According to PET-MAD-S 1.6 (machine-learned potential), AgAuSn (space group R3̄m, rhombohedral) has a lowest q = 0 optical phonon frequency ν_opt (minus sign if imaginary) of 28.74 1/cm.

According to MACE-MPA-0 (machine-learned potential), SnAs₃ (space group Pmm2, orthorhombic) (remark: doubtful: it relaxed to a cell whose proportions differ from the given one's by over 8%) has a lowest q = 0 optical phonon frequency ν_opt (minus sign if imaginary) of -107.7 1/cm.

According to PET-MAD-S 1.6 (machine-learned potential), InAlAsSb (space group P222₁, orthorhombic) has a lowest q = 0 optical phonon frequency ν_opt (minus sign if imaginary) of 43.37 1/cm.

According to PET-OMat-S (machine-learned potential), BaCo₂C₂ (space group I4/mmm, tetragonal) has a lowest q = 0 optical phonon frequency ν_opt (minus sign if imaginary) of 95.48 1/cm.

At the PET-OMAD-S (machine-learned potential) level, ScIrZn2 (space group I4/mmm) shows a lowest q = 0 optical phonon frequency ν_opt (minus sign if imaginary) of 136.7 1/cm.

At the HSE06 level, NiAs-type NbS (+2% uniaxial strain along [1-100]) shows a lowest q = 0 optical phonon frequency ν_opt (minus sign if imaginary) of 147.7 1/cm.

At the optB88-vdW level, GeS₂ (space group P3₁21, trigonal) (+1.5% biaxial strain in the (0001) plane, other dimensions held) shows a lowest q = 0 optical phonon frequency ν_opt (minus sign if imaginary) of 49.14 1/cm.

At the HSE06 level, Ag₂CaPbBr₆ (space group R3, rhombohedral) shows a lowest q = 0 optical phonon frequency ν_opt (minus sign if imaginary) of 32.43 1/cm.

According to HSE06, ZnPdP (space group F-43m) has a lowest q = 0 optical phonon frequency ν_opt (minus sign if imaginary) of 101.2 1/cm.

At the MACE-MPA-0+D3(BJ) (machine-learned potential) level, Hf2S3Se (space group Cm) (remark: doubtful: it relaxed to a cell whose proportions differ from the given one's by over 8%) shows a lowest q = 0 optical phonon frequency ν_opt (minus sign if imaginary) of 62.51 1/cm.

According to PBEsol, BaMn2SbAs (space group I4mm) (remark: not the ground state) has a lowest q = 0 optical phonon frequency ν_opt (minus sign if imaginary) of 93.00 1/cm.

At the r²SCAN level, Hf₂CrIn (space group P4/mmm, tetragonal) (+0.8% uniaxial strain along [100]) shows a lowest q = 0 optical phonon frequency ν_opt (minus sign if imaginary) of 83.11 1/cm.

At the PET-MAD-S 1.6 (machine-learned potential) level, YPb₂ (space group Cmcm, orthorhombic) (+0.75% biaxial strain in the (100) plane) shows a lowest q = 0 optical phonon frequency ν_opt (minus sign if imaginary) of 29.51 1/cm.

At the r²SCAN level, Ga₂Se₂Te (space group I4₁md, tetragonal) (-3% uniaxial strain along [001]) shows a lowest q = 0 optical phonon frequency ν_opt (minus sign if imaginary) of 45.85 1/cm, a mean κ_lat (T = 300 K) of 3.299 W/(m·K), a κ_L (⊥ c, 300 K) of 3.450 W/(m·K), a c-axis κ_lat at 300 K of 2.996 W/(m·K) and a lattice thermal conductivity (κ_xx + κ_yy + κ_zz)/3 at 300 K with one isotope per element of 3.351 W/(m·K).

According to PBEsol, VMoPt₄ (space group Pmmm, orthorhombic) (on the lattice of NbMoPt4) has a lowest q = 0 optical phonon frequency ν_opt (minus sign if imaginary) of 68.50 1/cm.

At the SevenNet-0 (machine-learned potential) level, Pt2Zn2Sn (space group P-3m1) shows a lowest q = 0 optical phonon frequency ν_opt (minus sign if imaginary) of 66.17 1/cm.

At the PET-OMat-S (machine-learned potential) level, Ni2Si (space group P-62m) shows a lowest q = 0 optical phonon frequency ν_opt (minus sign if imaginary) of 151.3 1/cm.

At the HSE06 level, Rh₄Co (space group I4/m, tetragonal) shows a lowest q = 0 optical phonon frequency ν_opt (minus sign if imaginary) of 141.2 1/cm.

According to LDA, Ba₂RhTaO₆ (space group Fm3̄m, cubic) has a lowest q = 0 optical phonon frequency ν_opt (minus sign if imaginary) of 128.6 1/cm and a n_e − n_o of 0.000.

At the r²SCAN level, Mo₃Pt (space group P2/m, monoclinic) shows a lowest q = 0 optical phonon frequency ν_opt (minus sign if imaginary) of 77.33 1/cm.

At the PBEsol level, Zr5Ag (space group P4/mmm) shows a lowest q = 0 optical phonon frequency ν_opt (minus sign if imaginary) of 66.84 1/cm, a ρ_ab (phonon-limited, 300 K) of 61.62 uOhm cm, an e-ph resistivity at 300 K (I ∥ c) of 101.4 uOhm cm, a λ_e-ph of 0.910 and an electronic MFP λ_e (T = 300 K) of 2.207 nm.

According to PET-OMat-S (machine-learned potential), La₂Rh₃Ge (space group R3̄m, rhombohedral) (-4.5% biaxial strain in the (0001) plane) has a lowest q = 0 optical phonon frequency ν_opt (minus sign if imaginary) of 66.31 1/cm.

At the MACE-MPA-0 (machine-learned potential) level, Ba₃Sc₂O₇ (space group I4/mmm, tetragonal) shows a lowest q = 0 optical phonon frequency ν_opt (minus sign if imaginary) of 52.67 1/cm.

At the PBEsol level, IrRh₂Al₄ (space group Cmmm, orthorhombic) shows a lowest q = 0 optical phonon frequency ν_opt (minus sign if imaginary) of 116.2 1/cm, a λ_e-ph of 0.343 and an electronic MFP λ_e (T = 300 K) of 13.21 nm.